Simulation summary

Calculations on monoclinic Ca$_{2}$Ga$_{3}$Zn in No. 8 with r2SCAN meta-GGA yield an optical reflectivity R at 450 nm of 60 %, an optical reflectivity R at 550 nm of 58 %, an optical reflectivity R at 633 nm of 53 % and an optical reflectivity R at 650 nm of 53 %.